Within r²SCAN, CuGeO₃ [P2₁/c] is found to have an incompressibility of 181 GPa. In experiments on CuGeO3 (orthorhombic, Pmma), the bulk modulus is 39.5 GPa (hydrostatic pressure medium, high-pressure X-ray diffraction).
Within r2SCAN+rVV10 shifted to the HSE06 gap, ZrS₃ [Cmcm] is found to have a n∞ of 2.69, an optical permittivity ε_opt of 7.26, an index of refraction at 589 nm of 2.94, a birefringence Δn at long wavelengths of 0.217, a birefringence at a wavelength of 589 nm of 0.366 and an energy at which direct absorption first reaches 1 per micrometre of 2.40 eV.
SrFeSiP₃O₁₂ [R3c] (temperature: 300, mass of: Sr, mass: 40.1) was studied in Boltzmann equation in PET-OMat, on a structure that the potential relaxed and DFT didn't, with Sr's mass set to 40.1, where its orientationally averaged κph at T = 300 K from the BTE with a machine-learned force field and an artificial mass for one element equals 1.43 W/(m K) and its mean relative phonon linewidth at 300 K (BTE, machine-learning potential, one element's mass changed) equals 6.56 %.
Within r2SCAN+rVV10 with HSE06 band edges, the hexagonal C (0001)/LaBO₃ (100) interface (remark: this method failed a lab check: a barrier's change between two metals on one substrate) is found to have a Schottky barrier to the conduction band of 4.34 eV and a Schottky barrier to the valence band of 2.40 eV.
ScHf2Ru4Al [R-3m] was studied in r²SCAN, where its Im ε_inter at ħω = 3 eV equals 16 and its Im ε_inter at ħω = 5 eV equals 14.
the NiAl (110)/PrSF (001) interface was studied in r2SCAN+rVV10, where its minimum atom–atom distance between film and substrate equals 2.34 angstrom and its interface dipole potential step ΔV equals 0.20 eV.
Within r2SCAN+rVV10, La₅Zn₂O₂ [Ima2] (remark: metallic, and in good metals electrons carry most of the heat) is found to have a bulk modulus divided by modulus of rigidity of 3.28, a longitudinal sound velocity of 3.69 km s⁻¹, a S-wave velocity VS of 1.72 km s⁻¹, a Debye-averaged speed of sound of 1.93 km s⁻¹, a Debye temperature of 194 K and a minimal lattice thermal conductivity (k_min) of 0.45 W/(m K).
Within r²SCAN, BaSrCuO3 [Imm2] is found to have an electron effective mass along b of 0.54 m0.
Within r²SCAN, LiTlRu2O8 [R-3] is found to have a formation energy from the elements of -0.99 eV/atom.
Within r²SCAN, ScCr2Zn [P4mm] is found to have a formation energy from the elements of -0.11 eV/atom.
GdDyS₂Br₂ [Pmm2] was studied in r2SCAN+rVV10, where its formation energy from the elements equals -2.28 eV/atom.
The (101) facet of C11b WSi₂ (terminated by Si over W) was studied in r²SCAN, where its γ_surf equals 2.27 J m-2.
amorphous Al₀.₃₇B₀.₃₃Si₀.₃O₁.₆₅ was studied in r²SCAN (remark: a learned potential made the glass), where its zero-frequency dielectric constant equals 4.757.
Within r2SCAN+rVV10 shifted to the HSE06 gap, CsK₂InCl₆ [R3] is found to have an energy at which direct absorption first reaches 1 per micrometre of 5.49 eV, a calculated absorption onset relative to the band gap of 0.21 eV, an energy at which direct absorption first reaches 10 per micrometre of 5.65 eV, a direct absorption coefficient at 589 nm of 0.00 per μm and an ideal solar cell efficiency for a 0.5 μm thick absorber with direct absorption only of 0.0 %.
Within r²SCAN, NaNiPaSe₃ [Cmcm] is found to have a main component Vzz of the EFG tensor at Na of 0.25 ×10²¹ V/m², an EFG asymmetry parameter η at the Na site of 0.67, a Na quadrupolar coupling constant CQ (absolute value) of 0.634 MHz, a max. NQR freq. (Na) of 0.340 MHz, a main component Vzz of the EFG tensor at Ni of 2.27 ×10²¹ V/m² and an EFG asymmetry parameter η at the Ni site of 0.44.
Within r²SCAN, LiTl(SeO4)2 [C2/m] is found to have a calculated band gap Eg of 2.05 eV.